First-principles data

Y4Ga2N (I4/mmm) / PBEsol / volume of the conventional unit cell (14 atoms): 315.8 Å³ / volume per atom: 22.56 Å³
Ag3In (I4/mmm) / PBEsol / volume of the conventional unit cell (Z = 2): 141.8 Å³
CoIr3Ni (Cm) / HSE06 (remark: doubtful) / volume of the conventional unit cell: 132.7 Å³ / number of formula units Z: 2
Bi3O2Se3 (I4/mmm) / r2SCAN+D4 / volume of the conventional unit cell (32 atoms): 724.5 Å³